Calculated properties

When Sc2NiSb (Amm2) is calculated with PET-OMat-S (machine-learned potential), the lowest Γ-point phonon frequency excluding acoustic modes (imaginary reported as negative) is 84.34 cm-1.
We ran LDA on orthorhombic Cd₂HgZnSTe₃ (Amm2) and found that its lowest Γ-point phonon frequency excluding acoustic modes (imaginary reported as negative) is 12.41 cm-1.
We ran r2SCAN+D3(BJ) on tetragonal BiSbOS₂ (P4/nmm) (biaxial ε∥ = -1.5%, (001) plane) and found that its lowest Γ-point phonon frequency excluding acoustic modes (imaginary reported as negative) is -146.2 cm-1.
When tetragonal In₃GaAs₄ (P4̄m2) is calculated with r²SCAN, the lowest Γ-point phonon frequency excluding acoustic modes (imaginary reported as negative) is 49.00 cm-1, the average κL at 300 K is 17.15 W/(m K), the in-plane (⊥ c) lattice thermal conductivity at 300 K is 17.86 W/(m K), the κL along the c axis at 300 K is 15.74 W/(m K) and the average κL at 300 K (isotopically pure) is 17.21 W/(m K). Measurements on Ga0.25In0.75As (alloy, F-43m) find a thermal conductivity of 8 W/(m K) (polycrystal, 300 K).
We ran PET-OMat-S (machine-learned potential) on orthorhombic CuPAsN (I2₁2₁2₁) and found that its lowest Γ-point phonon frequency excluding acoustic modes (imaginary reported as negative) is -85.08 cm-1.
When cubic YScZn₂ (Fm3̄m) is calculated with r²SCAN, the lowest Γ-point phonon frequency excluding acoustic modes (imaginary reported as negative) is 111.0 cm-1, the λe-ph is 0.433 and the electronic MFP λe (T = 300 K) is 3.736 nm.
We ran r²SCAN on trigonal RbLiSnCl₆ (P312) (biaxial ε∥ = -0.8%, (0001) plane) and found that its lowest Γ-point phonon frequency excluding acoustic modes (imaginary reported as negative) is 50.27 cm-1.
When rhombohedral potassium hexafluorotantalate (R3̄) is calculated with r²SCAN, the lowest Γ-point phonon frequency excluding acoustic modes (imaginary reported as negative) is 13.47 cm-1, the average high-frequency dielectric constant is 1.684, the long-wavelength index of refraction (isotropic average) is 1.298 and the optical birefringence (extraordinary minus ordinary) is 0.000.
We ran MACE-MPA-0 (machine-learned potential) on tetragonal TaPd₂ (I4/mmm) and found that its lowest Γ-point phonon frequency excluding acoustic modes (imaginary reported as negative) is 133.7 cm-1.
When tetragonal PbCdSn₂Sb₄ (I4̄) (biaxial ε∥ = +1.6%, (001) plane) is calculated with LDA, the lowest Γ-point phonon frequency excluding acoustic modes (imaginary reported as negative) is 22.95 cm-1.
When trigonal MgTlO₆I (P312) is calculated with PBEsol, the lowest Γ-point phonon frequency excluding acoustic modes (imaginary reported as negative) is 91.73 cm-1.
When Ta4Mo (R-3m) (+0.75% uniaxial strain along [11-20]) is calculated with SevenNet-l3i5 (machine-learned potential), the lowest Γ-point phonon frequency excluding acoustic modes (imaginary reported as negative) is 93.63 cm-1.